Within r2SCAN+SOC, Ir3Ge (I4/mcm) is found to have a conventional cell volume (Z = 4) of 228.6 Å³ and a volume per atom of 14.29 Å³.
In5N4P (R3m) was studied in GGA-PBEsol, where its unit cell volume (hexagonal axes, 30 atoms) equals 515.7 Å³ and its volume per atom equals 17.19 Å³.
V2O5 (vanadia) (Pnma) was studied in r2SCAN+U+rVV10, where its volume of the conventional unit cell equals 340.2 Å³ and its number of atoms in the cell equals 28.
In2AlP2As (Cm) was studied in HSE, where its cell volume (Z = 2) equals 294.6 Å³ and its volume per atom equals 24.55 Å³.
Within GGA-PBEsol, MnFe2Ni (P-6m2) (remark: doubtful) is found to have a volume of the unit cell of 40.58 Å³ and a number of formula units Z of 1.
Within HSE, HfTi2SiO8 (Imm2) is found to have a unit cell volume of 244.8 Å³, a number of formula units Z of 2 and a volume per atom of 10.20 Å³.
Ca2ScBiO6 (Fm-3m) was studied in r²SCAN, where its unit cell volume (Z = 4) equals 546.4 Å³ and its volume per atom equals 13.66 Å³.
C10H4N2S6 (P-1) was studied in r2SCAN+rVV10, where its volume of the conventional unit cell (Z = 2) equals 607.6 Å³.
In4PSb3 (Cm) was studied in PET-OMat-S (machine-learned potential), where its unit-cell volume equals 543.0 Å³ and its number of atoms in the cell equals 16.
Within r²SCAN, Ti3Ir2Au2C2 (P-3m1) is found to have a unit cell volume of 121.0 Å³, a number of atoms in the cell of 9 and a volume per atom of 13.44 Å³.
Within mBEEF, CoIn4 (Pm-3m) is found to have a volume of the conventional unit cell of 120.7 Å³ and a number of atoms in the cell of 5.
Within PET-MAD-S 1.6 (machine-learned potential), SiC (carborundum) (P3m1) is found to have a cell volume (10 atoms) of 103.5 Å³.
Within r2SCAN+D4, NaBaSF (P4/nmm) is found to have a conventional cell volume (Z = 2) of 178.9 Å³.
Within CHGNet 0.3.0 (machine-learned potential), calcite LuBO3 (R-3c) is found to have a cell volume V (hexagonal axes, Z = 6) of 339.9 Å³.
Cu2ZnSnS4 (copper zinc tin sulfide) (I-4) was studied in r2SCAN+SOC, where its volume of the unit cell equals 317.1 Å³ and its number of formula units Z equals 2.
Within r²SCAN, ScMo2N3 (Fdd2) is found to have a unit cell volume of 1001 Å³ and a number of formula units Z of 16.